According to r²SCAN+rVV10, Si5H4 (Imma) (remark: or more) has a m*e along the heaviest axis of 50 mₑ and a hole effective mass in the heaviest direction of 50 mₑ.

According to a calculation of effective masses (r²SCAN on HSE06+D3's structure, without spin-orbit coupling), TaNbO4Cl2 (Pm) (remark: or more) has a m*e along the heaviest axis of 50 mₑ.